## ordered Cd0.5Zn0.5Se0.75Te0.25 [Pm]
PET-OMAD-S (machine-learned potential) results
Hill shear modulus: 18.73 GPa
modulus of elasticity (Hill average): 50.17 GPa
polycrystalline Poisson's ratio ν (Hill average): 0.339
speed of sound (longitudinal, polycrystalline): 3.701 km s⁻¹
transverse acoustic velocity vT in polycrystalline form: 1.825 km s⁻¹
elastic Debye temperature θD: 204.4 K

## Zn6NbTi5 [Immm]
r2SCAN results
remark: doubtful
Hill shear modulus: 65.86 GPa
modulus of elasticity (Hill average): 167.4 GPa
polycrystalline Poisson's ratio ν (Hill average): 0.271
speed of sound (longitudinal, polycrystalline): 5.671 km s⁻¹
transverse acoustic velocity vT in polycrystalline form: 3.179 km s⁻¹
elastic Debye temperature θD: 423.5 K

## ordered Al1.5In0.5SiS [C2]
PET-MAD-S 1.6 (machine-learned potential) results
Hill shear modulus: 29.65 GPa
modulus of elasticity (Hill average): 77.23 GPa
highest Γ-point phonon frequency of the simulation cell: 471.9 cm⁻¹
mixing enthalpy with respect to I-42d Al2SiS and I-42d In2SiS: 1.298 meV atom⁻¹
polycrystalline Poisson's ratio ν (Hill average): 0.302
speed of sound (longitudinal, polycrystalline): 6.036 km s⁻¹

## Sc2GeTe4 [I-4m2]
PBEsol results
Hill shear modulus: 31.00 GPa
modulus of elasticity (Hill average): 77.68 GPa
C11: 136.7 GPa
C12: 12.43 GPa
C13: 12.63 GPa
C33: 123.1 GPa